Task: estimate the PBE result for H₈MgTi₁₀ [I4/mmm].
Answer: density ρ 4.14 g cm⁻³, E_compound − E_competing phases 48 meV per atom, energy of cohesion 4.08 eV atom⁻¹ and density of states at the Fermi energy 0.91 per eV per atom

Task: estimate the r2SCAN result for Br₅IMoY [F222].
Answer: density ρ 3.24 g cm⁻³, E_compound − E_competing phases 30 meV per atom and energy of cohesion 3.59 eV atom⁻¹

Q: What does r2SCAN give for Cs18Cu7O8Te5 [P1]?
A: The density ρ is 4.21 g cm⁻³, the E_compound − E_competing phases is 32 meV per atom, the energy of cohesion is 3.06 eV atom⁻¹ and the density of states at the Fermi energy is 0.30 per eV per atom.

Task: estimate the r2SCAN result for Ge₃Mg₂PdSr₄ [Immm].
Answer: density ρ 4.39 g cm⁻³, E_compound − E_competing phases 170 meV per atom, energy of cohesion 3.14 eV atom⁻¹ and density of states at the Fermi energy 0.76 per eV per atom

Q: What does r2SCAN+rVV10 give for Cl₂N₂NbTa [Pmmn]?
A: The density ρ is 5.94 g cm⁻³, the E_compound − E_competing phases is 71 meV per atom, the energy of cohesion is 5.97 eV atom⁻¹ and the density of states at the Fermi energy is 0.26 per eV per atom.

Task: estimate the r2SCAN+rVV10 result for AlCdGaTe₄ [I4̄].
Answer: density ρ 5.32 g cm⁻³, E_compound − E_competing phases 0 meV per atom and energy of cohesion 3.09 eV atom⁻¹

Q: What does r2SCAN+rVV10 give for sodium tetrasilicate [P1̄]?
A: The density ρ is 2.46 g cm⁻³ and the energy of cohesion is 5.98 eV atom⁻¹.
As measured, Na2Si4O9 (ertixiite, Pa-3) has a density of 2.35 g/cm³.

Task: estimate the rev-vdW-DF2 result for AsSbTe₃ [P3̄m1].
Answer: density ρ 6.22 g cm⁻³

Task: estimate the r2SCAN+D4 result for F₃O₅P₃ [Cm].
Answer: density ρ 2.25 g cm⁻³ and E_compound − E_competing phases 54 meV per atom

Q: What does r2SCAN give for C₇I₂Y [C2/m]?
A: The density ρ is 3.98 g cm⁻³, the E_compound − E_competing phases is 49 meV per atom, the energy of cohesion is 6.44 eV atom⁻¹ and the density of states at the Fermi energy is 0.13 per eV per atom.

Task: estimate the r2SCAN result for GeTeZr [Pnma].
Answer: density ρ 7.35 g cm⁻³, E_compound − E_competing phases 84 meV per atom, energy of cohesion 4.76 eV atom⁻¹ and density of states at the Fermi energy 0.12 per eV per atom
Experiment gives GeTeZr (tetragonal, P4/nmm) a density of 7.66 g/cm³ (X-ray density).

Task: estimate the r2SCAN result for MgPo [F-43m].
Answer: density ρ 5.25 g cm⁻³, E_compound − E_competing phases -402 meV per atom and energy of cohesion 2.72 eV atom⁻¹
In experiments on MgPo (NiAs type, P63/mmc), the density is 6.7 g/cm³ (calculated from lattice parameters).

Q: What does r2SCAN+rVV10 give for RbKZnPb [P21/m]?
A: The density ρ is 4.44 g cm⁻³, the E_compound − E_competing phases is 16 meV per atom and the energy of cohesion is 1.82 eV atom⁻¹.

Task: estimate the r2SCAN result for TbNi2CuSi6 [Cmcm].
Answer: density ρ 5.83 g cm⁻³ and density of states at the Fermi energy 0.195 per eV per atom

Task: estimate the r2SCAN result for NO₄PW [Cc].
Answer: density ρ 5.46 g cm⁻³, E_compound − E_competing phases 46 meV per atom and energy of cohesion 5.81 eV atom⁻¹

Task: estimate the r2SCAN result for hafnium dodecaboride [Fm3̄m].
Answer: density ρ 5.11 g cm⁻³, E_compound − E_competing phases 52 meV per atom, energy of cohesion 6.40 eV atom⁻¹ and density of states at the Fermi energy 0.10 per eV per atom

Task: estimate the r2SCAN+rVV10 result for FeLi₂N₂ [Ibam].
Answer: density ρ 3.25 g cm⁻³, E_compound − E_competing phases 39 meV per atom and energy of cohesion 4.01 eV atom⁻¹

Q: What does r2SCAN+rVV10 give for CsCuF₆ [R3̄]?
A: The density ρ is 4.15 g cm⁻³, the E_compound − E_competing phases is 29 meV per atom and the energy of cohesion is 2.96 eV atom⁻¹.

Q: What does r2SCAN give for AsPb₃Zr₅ [P6₃/mcm]?
A: The density ρ is 9.56 g cm⁻³, the E_compound − E_competing phases is -53 meV per atom, the energy of cohesion is 5.08 eV atom⁻¹ and the density of states at the Fermi energy is 0.44 per eV per atom.

Q: What does r2SCAN+rVV10 give for CmWO₃N [P1]?
A: The density ρ is 10.35 g cm⁻³, the E_compound − E_competing phases is 21 meV per atom and the energy of cohesion is 6.80 eV atom⁻¹.

Q: What does r2SCAN give for Heusler AlPd₂Sc [Fm3̄m]?
A: The density ρ is 7.41 g cm⁻³, the E_compound − E_competing phases is -34 meV per atom, the energy of cohesion is 4.92 eV atom⁻¹ and the density of states at the Fermi energy is 0.46 per eV per atom.

Q: What does r2SCAN+rVV10 give for NbO₅V [P2₁/c]?
A: The density ρ is 3.36 g cm⁻³, the E_compound − E_competing phases is 16 meV per atom and the energy of cohesion is 6.43 eV atom⁻¹.

Task: estimate the r2SCAN+rVV10 result for rubidium calcium bromide [Pnma].
Answer: density ρ 3.55 g cm⁻³, E_compound − E_competing phases 6 meV per atom and energy of cohesion 3.71 eV atom⁻¹

Task: estimate the r2SCAN result for Ni₃Pt₃ScV [P6₃/mmc].
Answer: density ρ 13.08 g cm⁻³, energy of cohesion 5.52 eV atom⁻¹ and density of states at the Fermi energy 0.65 per eV per atom

Task: estimate the r2SCAN result for elpasolite AlF₆NaRb₂.
Answer: density ρ 3.93 g cm⁻³, E_compound − E_competing phases -46 meV per atom and energy of cohesion 4.60 eV atom⁻¹

Q: What does PBEsol give for BaIr2Ge2 [I4/mmm]?
A: The density ρ is 10.85 g cm⁻³ and the density of states at the Fermi energy is 0.23 per eV per atom.

Task: estimate the r2SCAN result for GeNNaO [R3m].
Answer: density ρ 2.994 g cm⁻³, cell length a 3.718 Å and lattice parameter c 17.46 Å

Task: estimate the r2SCAN result for As₄KNaRu₄ [P4/mmm].
Answer: density ρ 6.47 g cm⁻³, E_compound − E_competing phases -7 meV per atom, energy of cohesion 4.33 eV atom⁻¹ and density of states at the Fermi energy 0.28 per eV per atom

Task: estimate the r2SCAN result for AuSi₃Sr [I4mm].
Answer: density ρ 6.31 g cm⁻³, energy of cohesion 4.22 eV atom⁻¹ and density of states at the Fermi energy 0.24 per eV per atom

Task: estimate the r2SCAN result for MgOsGe2 [Immm].
Answer: density ρ 8.33 g cm⁻³, E_compound − E_competing phases 203 meV per atom, energy of cohesion 4.36 eV atom⁻¹ and density of states at the Fermi energy 0.47 per eV per atom

Task: estimate the r2SCAN result for ISnTh [P4/nmm].
Answer: density ρ 8.11 g cm⁻³, E_compound − E_competing phases 220 meV per atom, energy of cohesion 4.22 eV atom⁻¹ and density of states at the Fermi energy 0.63 per eV per atom

Q: What does r2SCAN+U give for F₆MgMn [R3̄]?
A: The density ρ is 3.43 g cm⁻³.
When it is measured, the density is 3.39 g/cm³ (LiSbF6 type, X-ray density).